Computed values

With r2SCAN, we obtain for Cu2HgSnSeS3 in Cm (at 300 K) a third-order force as a percentage of the second-order force for classical thermal displacements of 24, a 100 × τ_4ph⁻¹/τ_total⁻¹ for heat-carrying modes of 27 and a tunnelling contribution as a percentage of thermal conductivity of 5. With r²SCAN+U, we obtain for Mn2InTaO6 in R3 (at 300 K) a third-order force as a percentage of the second-order force for classical thermal displacements of 16, a 100 × τ_4ph⁻¹/τ_total⁻¹ for heat-carrying modes of 8 and a tunnelling contribution as a percentage of thermal conductivity of 8. With r²SCAN+U, we obtain for 4H-BaMnO3 in P63/mmc (at 300 K) a third-order force as a percentage of the second-order force for classical thermal displacements of 15, a 100 × τ_4ph⁻¹/τ_total⁻¹ for heat-carrying modes of 5 and a tunnelling contribution as a percentage of thermal conductivity of 6. With r²SCAN+rVV10, we obtain for MgHgSe2 in P3m1 (at 300 K) a third-order force as a percentage of the second-order force for classical thermal displacements of 27, a 100 × τ_4ph⁻¹/τ_total⁻¹ for heat-carrying modes of 37 and a tunnelling contribution as a percentage of thermal conductivity of 5.